Q: What does r²SCAN+rVV10 give for AgMnI4O12 (P-1)?
A: The field gradient Vzz (Ag) is 5.59 ×10²¹ V/m², the field gradient's asymmetry (Ag) is 0.86, the field gradient Vzz (Mn) is -3.94 ×10²¹ V/m², the field gradient's asymmetry (Mn) is 0.07, the quadrupole coupling size (Mn) is 31.4 MHz and the highest NQR line (Mn) is 9.41 MHz.

Q: What does r2SCAN meta-GGA give for Ru5VHf2B2 (P4/mbm)?
A: The field gradient Vzz (Hf) is -8.87 ×10²¹ V/m², the field gradient's asymmetry (Hf) is 0.79, the quadrupole coupling size (Hf) is 723 MHz, the highest NQR line (Hf) is 145 MHz, the field gradient Vzz (V) is -0.62 ×10²¹ V/m² and the field gradient's asymmetry (V) is 0.00.